1. tetragonal BaZnSbF (No. 129): LDA cell volume V 179.7 Å³, number of formula units Z 2
2. cubic Hf4C3N (No. 221): HSE06 cell volume V 98.08 Å³, number of formula units Z 1
3. tetragonal VF3 (No. 140): r2SCAN+U cell volume V (Z = 4) 220.8 Å³, volume per atom 13.80 Å³
4. tetragonal RhPt (No. 123): CHGNet 0.3.0 (machine-learned potential) cell volume V 29.88 Å³, number of atoms in the cell 2, volume per atom 14.94 Å³
5. hexagonal Zr3C (No. 182): SevenNet-0 (machine-learned potential) cell volume V 153.4 Å³, number of formula units Z 2
6. Cs4Tc6S13 (C2/c): r2SCAN+rVV10 cell volume V (Z = 4) 2277 Å³
7. orthorhombic TaNi3 (No. 69): PBEsol cell volume V 190.4 Å³, number of formula units Z 4
8. δ-Ni2Al3 (No. 164): OFR2 cell volume V (5 atoms) 67.13 Å³
9. LuWO4 (P2/c): PBEsol cell volume V 140.1 Å³, number of formula units Z 2
10. Ge: LDA cell volume V 181.0 Å³, number of atoms in the cell 8
11. trigonal BaNiTeO6 (No. 149): r2SCAN+U cell volume V (9 atoms) 129.0 Å³
12. monoclinic CsOsOBr4 (No. 12): r2SCAN+rVV10 cell volume V (14 atoms) 383.2 Å³
13. orthorhombic In2Ga2SbAs2P (No. 25): PBE cell volume V 218.7 Å³, number of formula units Z 1, volume per atom 27.33 Å³
14. MgO (Fm-3m): r2SCAN+rVV10 cell volume V 73.84 Å³, number of atoms in the cell 8, volume per atom 9.230 Å³
15. B2 PdIn: revTPSS cell volume V 34.04 Å³, number of formula units Z 1
16. rhombohedral PdF3 (No. 167): BLYP cell volume V (hexagonal axes, 24 atoms) 337.5 Å³